Formula & Space group & Method & Remark & Result & experiment \\
\hline
In2S3 & C2/c & r²SCAN & - & ρ 4.678 g/cm3; average nearest-neighbor distance ⟨d$_{NN}$⟩ 2.553 Å; unit-cell edge length a 6.613 Å; length of lattice vector b 11.41 Å; unit-cell edge length c 6.466 Å; lattice parameter β (conventional cell) 108.6 degrees & In2S3 (β, I41/amd): density = 4.63 g/cm³ (300 K) \\
FeMg$_{6}$Ge$_{2}$ & P-62m, #189 & GGA-PBEsol & - & ρ 3.488 g/cm3; average nearest-neighbor distance ⟨d$_{NN}$⟩ 2.767 Å; unit-cell edge length a 7.782 Å; unit-cell edge length c 3.149 Å; mean first-shell distance at the Mg site 2.932 Å & - \\
NbN & P-62m, #189 & r²SCAN & - & ρ 7.746 g/cm3; average nearest-neighbor distance ⟨d$_{NN}$⟩ 2.084 Å; unit-cell edge length a 5.225 Å; unit-cell edge length c 2.908 Å; average distance between Nb and its 3 nearest neighbours 2.128 Å & NbN (fcc, Fm-3m): density = 8.4 g/cm³ (298 K) \\
BaYZrPdAu & Cmcm, #63 & r²SCAN & - & ρ 6.58 g/cm3; formation energy ΔE$_{cp}$ relative to the most competing phases 129 meV per atom; cohesive energy of the solid 4.44 eV atom⁻¹; electronic density of states at the Fermi level N(E$_{F}$) 0.84 per eV per atom & - \\
Ta5W5Mo2 & P4/mmm & r²SCAN & - & ρ 16.84 g/cm3; formation energy ΔE$_{cp}$ relative to the most competing phases 13 meV per atom; cohesive energy of the solid 7.71 eV atom⁻¹; electronic density of states at the Fermi level N(E$_{F}$) 0.49 per eV per atom & - \\
a-Fe$_{55}$B$_{19}$P$_{18}$Zr$_{8}$ & - & r²SCAN & a learned potential made the glass & mass density 6.54 g/cm3 & - \\
NbRuIn$_{2}$Sn$_{3}$ & Cmce, #64 & r²SCAN & - & ρ 8.19 g/cm3; formation energy ΔE$_{cp}$ relative to the most competing phases 63 meV per atom; cohesive energy of the solid 4.01 eV atom⁻¹; electronic density of states at the Fermi level N(E$_{F}$) 0.31 per eV per atom & - \\
Ba$_{3}$CdCo$_{2}$O$_{6}$ & Pnma, #62 & r2SCAN+U & - & ρ 6.28 g/cm3; formation energy ΔE$_{cp}$ relative to the most competing phases 30 meV per atom & - \\